{"compound": "KCaAs", "space_group": "P4/nmm", "system": "(100) surface plane, 5.1 Å film", "method": "HSE06", "surface energy per unit area [J/m^2]": 0.41}
{"compound": "Ba3InRhO6", "space_group": "R-3c", "system": "at 300 K", "method": "r²SCAN", "wavenumber below which modes carry 50% of the heat in a polycrystal with 100 nm grains [cm^-1]": 78, "wavenumber below which modes carry 90% of the heat in a polycrystal with 100 nm grains [cm^-1]": 197}
{"compound": "Fe3Al2Si3(001)/KHoS2(0001) junction", "method": "r²SCAN+rVV10", "work of separation per unit area [J/m^2]": 0.507, "shortest interatomic distance across the interface [angstrom]": 2.41, "interface dipole barrier [eV]": 3.46}
{"compound": "pyrochlore Mn2Sc2O7", "system": "neutral v_Sc center, Sc-rich", "method": "r²SCAN+U", "ΔEf [eV]": 13.83}
{"compound": "U3Pt4", "space_group": "R-3", "method": "r²SCAN", "U 6d PDOS at EF (states/eV/U atom)": 0.64, "U 5f PDOS at EF (states/eV/U atom)": 1.89, "Pt 5d PDOS at EF (states/eV/Pt atom)": 0.23}
{"compound": "La4AsN3", "space_group": "Pmmn", "method": "r²SCAN", "volumetric mass density [g/cm^3]": 6.41, "cohesive energy (E_coh) [eV atom⁻¹]": 5.64, "DOS(EF) [per eV per atom]": 0.023}
{"compound": "Ba2B4Se13", "space_group": "P21/c", "system": "H_i center", "method": "HSE06", "E(1+/1-) - E_VBM [eV]": 0.88, "E_CBM - E(1+/1-) [eV]": 1.37}
{"compound": "GaAl2BP4", "space_group": "Amm2", "method": "HSE06", "theoretical electronic band gap [eV]": 1.62}
{"compound": "Cs2Sn(NH2)6", "space_group": "P-3", "system": "v_Cs center, in equilibrium with the phases into which the crystal would decompose", "method": "r²SCAN+rVV10 with HSE06 band edges", "remark": "further charges may be stable", "formation energy in the 0 charge state with the Fermi level at the valence band maximum [eV]": 2.50, "formation energy in the -1 charge state with the Fermi level at the valence band maximum [eV]": 4.11}
{"compound": "Ti2Pd on AlN(000-1)", "method": "r²SCAN with HSE06 band edges", "remark": "this method failed its lab check", "barrier height ΦBn [eV]": 1.31, "barrier height ΦBp [eV]": 4.30}
{"compound": "HfZrTi", "space_group": "P63/mmc", "method": "r²SCAN", "reflectance (λ = 450 nm) [%]": 56, "reflectance (λ = 550 nm) [%]": 59, "reflectance (λ = 633 nm) [%]": 57, "reflectance (λ = 650 nm) [%]": 57}
{"compound": "GaScGe2O7", "space_group": "C2", "method": "TASK", "remark": "doubtful", "hole effective mass mh* harmonically averaged over directions [m0]": 1.699}